First-principles data

Within GGA-PBEsol, orthorhombic TiPt (Pnma, orthorhombic) is found to have a volume of the unit cell of 122.0 Å³, a number of formula units Z of 4 and a volume per atom of 15.25 Å³. Within HSE, monoclinic Fr2MnCdBrCl5 (Cm, monoclinic) is found to have a conventional cell volume of 657.0 Å³, a number of formula units Z of 2 and a volume per atom of 32.85 Å³. orthorhombic SbPS4 (antimony thiophosphate) (C2221, orthorhombic) was studied in LDA, where its conventional cell volume equals 578.6 Å³ and its number of atoms in the cell equals 24. Within r²SCANh, Sr16Rh8Ta7PO48 (I4/m) is found to have a unit cell volume of 1957 Å³, a number of atoms in the cell of 160 and a volume per atom of 12.23 Å³. orthorhombic Cd2HgSSe2 (Cmc21, orthorhombic) was studied in r²SCAN, where its unit cell volume equals 671.3 Å³ and its number of atoms in the cell equals 24. Within GGA-PBEsol, hexagonal Ca3TaCAs2 (P-6m2, hexagonal) is found to have a cell volume V (Z = 1) of 155.3 Å³ and a volume per atom of 22.18 Å³. Within r²SCAN+rVV10, NaAg2Br4 (Imma) is found to have a unit cell volume of 706.7 Å³ and a number of formula units Z of 4. monoclinic UB6O12 (P21/c, monoclinic) was studied in r²SCAN, where its unit cell volume (76 atoms) equals 1366 Å³.